DFT results

In4S2Se3Te [No. 6] was studied in HSE06+D3, where its cell volume V equals 270.5 Å³ and its number of formula units Z equals 1.

InGaN2 [P-4m2] was studied in PET-OMat-S (machine-learned potential), where its cell volume V equals 55.25 Å³ and its number of atoms in the cell equals 4.

Within r2SCAN+rVV10, Tl2BaSnTe4 [No. 121] is found to have a cell volume V of 561.8 Å³, a number of atoms in the cell of 16 and a volume per atom of 35.11 Å³.

CaAuIn3 [No. 107] was studied in MACE-MPA-0 (machine-learned potential), where its cell volume V (Z = 2) equals 263.3 Å³ and its volume per atom equals 26.33 Å³.

C4MnNTe5 [No. 15] was studied in r2SCAN+D3(BJ) (remark: doubtful), where its cell volume V (Z = 4) equals 1035 Å³.

monoclinic indium monoselenide was studied in MACE-MPA-0+D3(BJ) (machine-learned potential), where its cell volume V equals 211.0 Å³ and its number of atoms in the cell equals 8.

Within GGA-PBEsol, T-yttrium niobate is found to have a cell volume V (24 atoms) of 291.1 Å³ and a volume per atom of 12.13 Å³.

Rb2Li2GeO4 [No. 2] was studied in HSE, where its cell volume V (18 atoms) equals 272.7 Å³.

Fe2(NH3)2S3 [No. 8] was studied in r²SCAN, where its cell volume V (26 atoms) equals 397.3 Å³.

Mn7Pd9 [No. 139] was studied in HISS, where its cell volume V equals 495.1 Å³ and its number of formula units Z equals 2.

Within r2SCAN+rVV10, In2SnSe4 [No. 70] is found to have a cell volume V (224 atoms) of 6252 Å³.

Within r²SCAN, TaNiSi [No. 189] is found to have a cell volume V of 120.0 Å³ and a number of atoms in the cell of 9.

HfFeSi3 [No. 71] was studied in r²SCAN, where its cell volume V (40 atoms) equals 574.0 Å³.

InAlAsP [No. 25] was studied in PET-MAD-S 1.6 (machine-learned potential), where its cell volume V equals 96.88 Å³, its number of formula units Z equals 1 and its volume per atom equals 24.22 Å³.

Within optB88-vdW, Cd3F2Br4 [I4/mmm] is found to have a cell volume V (Z = 2) of 555.3 Å³ and a volume per atom of 30.85 Å³.

CSi4 [No. 141] was studied in LDA, where its cell volume V (20 atoms) equals 308.5 Å³.

Within PET-OMat-S (machine-learned potential), manganese dioxide [No. 102] is found to have a cell volume V of 58.59 Å³ and a number of formula units Z of 2.

Within HSE, Sc2InN3 [No. 59] is found to have a cell volume V (12 atoms) of 140.4 Å³.

WRu3 [No. 194] was studied in SevenNet-l3i5 (machine-learned potential), where its cell volume V (8 atoms) equals 115.6 Å³ and its volume per atom equals 14.45 Å³.

In4AlAsSb4 [No. 160] was studied in PET-OMat-S (machine-learned potential), where its cell volume V (hexagonal axes) equals 1013 Å³, its number of atoms in the cell equals 30 and its volume per atom equals 33.78 Å³.

Mo4Se7Te [No. 6] was studied in SevenNet-0+D3(BJ) (machine-learned potential), where its cell volume V equals 248.9 Å³ and its number of formula units Z equals 1.

Within GGA-PBEsol, SnGeC4 [No. 156] is found to have a cell volume V (6 atoms) of 68.49 Å³.

In3AsS2 [Immm] was studied in r²SCAN, where its cell volume V (12 atoms) equals 269.5 Å³.

AgZn3Ga [No. 63] was studied in r²SCAN, where its cell volume V equals 313.2 Å³, its number of formula units Z equals 4 and its volume per atom equals 15.66 Å³.

La6InAgZn4 [I4/mmm] was studied in vdW-DF2, where its cell volume V (Z = 2) equals 723.8 Å³.

Within r²SCAN, Mg7S2Se2Te3 [No. 160] is found to have a cell volume V (hexagonal axes) of 1181 Å³, a number of formula units Z of 3 and a volume per atom of 28.11 Å³.

Within r²SCAN, MnCoAs2 [No. 187] is found to have a cell volume V (8 atoms) of 124.4 Å³.

Within PBE0+SOC, PbAuF5 [No. 2] is found to have a cell volume V of 154.5 Å³ and a number of formula units Z of 1.

Within LC-ωPBE, NaCl-type barium oxide is found to have a cell volume V of 168.3 Å³ and a number of atoms in the cell of 8.

PdPtTe2 [No. 160] was studied in GGA-PBEsol, where its cell volume V (hexagonal axes, 12 atoms) equals 268.0 Å³ and its volume per atom equals 22.34 Å³.

Within PET-OMat-S (machine-learned potential), HfZr2SiC4 [No. 156] is found to have a cell volume V (8 atoms) of 119.7 Å³ and a volume per atom of 14.97 Å³.

Cs(H2S)(SeH) [Cm] was studied in HSE, where its cell volume V (12 atoms) equals 329.6 Å³.